Formula	Symmetry	Method	Result
Zn₂NiSc	Cmcm, no. 63	r²SCAN	states at the Fermi level per eV per atom of its element (Sc 3d) 0.86; states at the Fermi level per eV per atom of its element (Ni 3d) 0.41; states at the Fermi level per eV per atom of its element (Zn 3d) 0.014
Y2Pd2Ga	Immm	r²SCAN	states at the Fermi level per eV per atom of its element (Y 4d) 0.61; states at the Fermi level per eV per atom of its element (Pd 4d) 0.20; states at the Fermi level per eV per atom of its element (Ga 4s) 0.029; states at the Fermi level per eV per atom of its element (Ga 4p) 0.72
BiPd₉Mn₂	P4/mmm, no. 123	r²SCAN	states at the Fermi level per eV per atom of its element (Mn 3d) 0.19; states at the Fermi level per eV per atom of its element (Pd 4d) 0.61; states at the Fermi level per eV per atom of its element (Bi 6s) 0.057; states at the Fermi level per eV per atom of its element (Bi 6p) 0.33
Zn₂Rb₃F₉	R-3c, no. 167	r²SCAN	states at the Fermi level per eV per atom of its element (Zn 3d) 1.11; states at the Fermi level per eV per atom of its element (F 2p) 0.83
AlPd₃Mn	Cmcm, no. 63	r²SCAN	states at the Fermi level per eV per atom of its element (Mn 3d) 0.27; states at the Fermi level per eV per atom of its element (Pd 4d) 0.25; states at the Fermi level per eV per atom of its element (Al 3p) 0.49
GaVTi₂	Ama2, no. 40	r²SCAN	states at the Fermi level per eV per atom of its element (Ti 3d) 1.01; states at the Fermi level per eV per atom of its element (V 3d) 0.78; states at the Fermi level per eV per atom of its element (Ga 4s) 0.019; states at the Fermi level per eV per atom of its element (Ga 4p) 0.22
LaMgIn4O8	R3m	r²SCAN	states at the Fermi level per eV per atom of its element (La 5d) 0.033; states at the Fermi level per eV per atom of its element (La 4f) 0.026; states at the Fermi level per eV per atom of its element (In 5s) 0.13; states at the Fermi level per eV per atom of its element (In 5p) 0.052; states at the Fermi level per eV per atom of its element (O 2p) 0.060
Al₃ZnLa₃	C2/m, no. 12	r²SCAN	states at the Fermi level per eV per atom of its element (La 5d) 0.77; states at the Fermi level per eV per atom of its element (La 4f) 0.073; states at the Fermi level per eV per atom of its element (Zn 3d) 0.010; states at the Fermi level per eV per atom of its element (Al 3p) 0.41
Cu9Se8	R3m	r²SCAN	states at the Fermi level per eV per atom of its element (Cu 3d) 0.52; states at the Fermi level per eV per atom of its element (Se 4p) 0.92
V₄Ta₂C₃As₃	C2/c, no. 15	r²SCAN	states at the Fermi level per eV per atom of its element (Ta 5d) 0.29; states at the Fermi level per eV per atom of its element (V 3d) 1.05; states at the Fermi level per eV per atom of its element (C 2p) 0.066; states at the Fermi level per eV per atom of its element (As 4s) 0.013; states at the Fermi level per eV per atom of its element (As 4p) 0.13
CuTiLa₂As₂O₂	P-4m2, no. 115	r²SCAN	states at the Fermi level per eV per atom of its element (O 2p) 0.012
In₄ZnSc₅	P4/mmm, no. 123	r²SCAN	states at the Fermi level per eV per atom of its element (Sc 3d) 0.77; states at the Fermi level per eV per atom of its element (Zn 3d) 0.011; states at the Fermi level per eV per atom of its element (In 5s) 0.021; states at the Fermi level per eV per atom of its element (In 5p) 0.15
Al₂Ga₇Y₃	Cmmm, no. 65	r²SCAN	states at the Fermi level per eV per atom of its element (Y 4d) 0.46; states at the Fermi level per eV per atom of its element (Ga 4s) 0.055; states at the Fermi level per eV per atom of its element (Ga 4p) 0.18; states at the Fermi level per eV per atom of its element (Al 3p) 0.13
Zn₄CuPt₃Sr₂	P-4m2, no. 115	r²SCAN	states at the Fermi level per eV per atom of its element (Sr 4d) 0.39; states at the Fermi level per eV per atom of its element (Pt 5d) 0.20; states at the Fermi level per eV per atom of its element (Cu 3d) 0.076; states at the Fermi level per eV per atom of its element (Zn 3d) 0.008
Cu₄PdZr	F-43m, no. 216	r²SCAN	states at the Fermi level per eV per atom of its element (Zr 4d) 0.46; states at the Fermi level per eV per atom of its element (Pd 4d) 0.088; states at the Fermi level per eV per atom of its element (Cu 3d) 0.11
AuLa₄Ge₃	Pmm2, no. 25	r²SCAN	states at the Fermi level per eV per atom of its element (La 5d) 0.64; states at the Fermi level per eV per atom of its element (La 4f) 0.064; states at the Fermi level per eV per atom of its element (Au 5d) 0.062; states at the Fermi level per eV per atom of its element (Ge 4s) 0.022; states at the Fermi level per eV per atom of its element (Ge 4p) 0.25